Computed values

formula; symmetry; system; functional; remark; formation energy with Fermi level in mid gap [eV]
Al2TeSe2; I4_1md, no. 109; Se on the Te site (Se(Te)), in the growth environment that most promotes this defect; r2SCAN+rVV10 with HSE06 band edges; -; 0.17
BaSr3Ti4O12; I4mm, no. 107; Ti vacancy defect (v(Ti)), in the growth environment that most promotes this defect; r2SCAN with HSE06 band edges; "further charges may be stable; By its imaginary polar vibration the perfect crystal would distort at 0 K, and these numbers are for the undistorted form"; 2.65
defect chalcopyrite zinc aluminum telluride; -; Al on the Zn site (Al(Zn)), in the growth environment that most promotes this defect; r2SCAN+rVV10 with HSE06 band edges; -; 0.05
magnesium orthotellurate; R-3, no. 148; O vacancy defect (v(O)), at (0.03, 0.2, 0.4), Wyckoff 18f, defect E_form minimized over allowed chemical potentials; r2SCAN with HSE06 band edges; further charges may be stable; 1.96
KLaTe2; R-3m, no. 166; N on the Te site (N(Te)), in the growth environment that most promotes this defect; r2SCAN+rVV10 with HSE06 band edges; -; 1.15
DyAl3Cl12; P3112; Si on Al's site, site 6c at 0.03 0.44 0.27, in the growth that favours it most; r2SCAN+rVV10 with HSE06 band edges; further charges may be stable; 0.67
Ba3W2O9; R-3c, no. 167; native O interstitial (O(i)), in the growth environment that most promotes this defect; r2SCAN with HSE06 band edges; further charges may be stable; 2.55
strontium hexafluorozirconate; Cmme, no. 67; Li on the Sr site (Li(Sr)), in the growth environment that most promotes this defect; r2SCAN with HSE06 band edges; -; -0.82
Mg3Nb2O8; Cmce, no. 64; O vacancy defect (v(O)), at (0, 0.24, 0.23), Wyckoff 8f, defect E_form minimized over allowed chemical potentials; r2SCAN with HSE06 band edges; further charges may be stable; 0.10
beta-GeSe2; P21/c; As on Se's site, site 4e at 0.43 0.17 0.4, in the growth that favours it most; r2SCAN+rVV10 with HSE06 band edges; -; 1.06
C8H7KO2S; P2_1/c, no. 14; S vacancy defect (v(S)), chemical potentials set by the host's decomposition products; r2SCAN+rVV10 with HSE06 band edges; -; 2.56
Hg3BeTe4; I-42m; Te vacancy, in the growth that favours it most; r2SCAN+rVV10 with HSE06 band edges; further charges may be stable; 1.18
orthorhombic LaScO3; Pnma; Pr on La's site, in the growth that favours it most; r2SCAN with HSE06 band edges; -; -0.02
SrCu2O4; I4_1/a, no. 88; N on the O site (N(O)), chemical potentials set by the host's decomposition products; r2SCAN with HSE06 band edges; -; 3.83
SrCrO4; I41/a; interstitial H, in the growth that favours it most; r2SCAN with HSE06 band edges; -; 0.13
Mg2GeSiN4; Pmn2_1, no. 31; N vacancy defect (v(N)), Wyckoff position 2a at (0, 0.64, 0.65), chemical potentials most favourable to the defect; r2SCAN with HSE06 band edges; further charges may be stable; 2.15